First-principles data

a-Ge–Te–Se (35 at.% Ge, 34 at.% Te and 31 at.% Se) was studied in DFT (r2SCAN) (remark: a learned potential made the glass), where its static dielectric constant ε0 equals 18.679.
amorphous Si65La25Al10 oxide was studied in DFT (r2SCAN) (remark: a learned potential made the glass), where its static dielectric constant ε0 equals 8.212.
a-Ga–Ge–Si–Te (26 at.% Ga, 29 at.% Ge, 14 at.% Si and 31 at.% Te) was studied in DFT (r2SCAN) (remark: a learned potential made the glass), where its static dielectric constant ε0 equals 19.583.
Within DFT (r2SCAN), a-TaTiOx (Ta:Ti = 69:31) (remark: a learned potential made the glass) is found to have a static dielectric constant ε0 of 24.052.
Within DFT (r2SCAN), a-AlKYOx (Al:K:Y = 56:26:18) (remark: a learned potential made the glass) is found to have a static dielectric constant ε0 of 9.103.
a-Ge–As–Sb–Se (26 at.% Ge, 17 at.% As, 13 at.% Sb and 44 at.% Se) was studied in DFT (r2SCAN) (remark: a learned potential made the glass), where its static dielectric constant ε0 equals 17.3.
amorphous tantalum silicon oxide (Si/(Ta+Si) = 0.11) was studied in DFT (r2SCAN) (remark: a learned potential made the glass), where its static dielectric constant ε0 equals 16.590.
Within DFT (r2SCAN), amorphous indium silicon tin oxide (Si/(In+Si+Sn) = 0.06, Sn/(In+Si+Sn) = 0.06) (remark: a learned potential made the glass) is found to have a static dielectric constant ε0 of 14.4.
Within DFT (r2SCAN), amorphous Ga17As7Sn5Se71 (remark: a learned potential made the glass) is found to have a static dielectric constant ε0 of 12.713.
Within DFT (r2SCAN), amorphous Si74B15La11 oxynitride with 8% N (remark: a learned potential made the glass) is found to have a static dielectric constant ε0 of 5.97.
Within DFT (r2SCAN), a-SnGeInOx (Sn:Ge:In = 72:19:9) (remark: a learned potential made the glass) is found to have a static dielectric constant ε0 of 13.879.
a-InSnGaAlOx (In:Sn:Ga:Al = 50:27:14:9) was studied in DFT (r2SCAN) (remark: a learned potential made the glass), where its static dielectric constant ε0 equals 15.0.
Within DFT (r2SCAN), amorphous Ge40Se39Te21 (remark: a learned potential made the glass) is found to have a static dielectric constant ε0 of 16.0.
a-Si-Al-Zr-O-N (cation ratio Si:Al:Zr = 54:23:23, N/(N+O) = 0.09) was studied in DFT (r2SCAN) (remark: a learned potential made the glass), where its static dielectric constant ε0 equals 7.849.
a-Ge–Si–Te–Se (20 at.% Ge, 14 at.% Si, 24 at.% Te and 42 at.% Se) was studied in DFT (r2SCAN) (remark: a learned potential made the glass), where its static dielectric constant ε0 equals 12.1.
a-Ge–Te–S (7 at.% Ge, 8 at.% Te and 85 at.% S) was studied in DFT (r2SCAN) (remark: a learned potential made the glass), where its static dielectric constant ε0 equals 5.626.
a-B-Si-O-N (cation ratio B:Si = 51:49, N/(N+O) = 0.33) was studied in DFT (r2SCAN) (remark: a learned potential made the glass), where its static dielectric constant ε0 equals 4.567.
a-NbTiHfOx (Nb:Ti:Hf = 55:24:21) was studied in DFT (r2SCAN) (remark: a learned potential made the glass), where its static dielectric constant ε0 equals 25.407.
Within DFT (r2SCAN), a-Ge–Se–S (38 at.% Ge, 29 at.% Se and 33 at.% S) (remark: a learned potential made the glass) is found to have a static dielectric constant ε0 of 9.334.
a-SiCN (atomic ratio Si:C:N = 64:10:26, ρ = 2.445 g/cm³) was studied in DFT (r2SCAN) (remark: a learned potential made the glass), where its static dielectric constant ε0 equals 14.522.
Within DFT (r2SCAN), a-GeBaAlTiOx (Ge:Ba:Al:Ti = 59:22:13:6) (remark: a learned potential made the glass) is found to have a static dielectric constant ε0 of 9.492.
Within DFT (r2SCAN), a-AlSiBOx (Al:Si:B = 37:36:27) (remark: a learned potential made the glass) is found to have a static dielectric constant ε0 of 4.679.
Within DFT (r2SCAN), amorphous zirconium titanium hafnium oxide (Ti/(Zr+Ti+Hf) = 0.39, Hf/(Zr+Ti+Hf) = 0.1) (remark: a learned potential made the glass) is found to have a static dielectric constant ε0 of 24.229.
a-AlLaSiOx (Al:La:Si = 54:31:15) was studied in DFT (r2SCAN) (remark: a learned potential made the glass), where its static dielectric constant ε0 equals 13.116.
Within DFT (r2SCAN), amorphous Ge48Sb5Se29Te18 (remark: a learned potential made the glass) is found to have a static dielectric constant ε0 of 24.583.
Within DFT (r2SCAN), a-HfAlMgOx (Hf:Al:Mg = 57:24:19) (remark: a learned potential made the glass) is found to have a static dielectric constant ε0 of 14.4.
Within DFT (r2SCAN), a-InGaWZnOx (In:Ga:W:Zn = 58:19:12:11) (remark: a learned potential made the glass) is found to have a static dielectric constant ε0 of 16.010.
a-TaZrOx (Ta:Zr = 54:46) was studied in DFT (r2SCAN) (remark: a learned potential made the glass), where its static dielectric constant ε0 equals 22.092.
Within DFT (r2SCAN), amorphous As38Ge22Te40 (remark: a learned potential made the glass) is found to have a static dielectric constant ε0 of 21.259.
Within DFT (r2SCAN), a-SiMgOx (Si:Mg = 53:47) (remark: a learned potential made the glass) is found to have a static dielectric constant ε0 of 6.394.
amorphous Al57Si31Mg12 oxide was studied in DFT (r2SCAN) (remark: a learned potential made the glass), where its static dielectric constant ε0 equals 6.664.
Within DFT (r2SCAN), a-TiHfAlOx (Ti:Hf:Al = 37:32:31) (remark: a learned potential made the glass) is found to have a static dielectric constant ε0 of 19.070.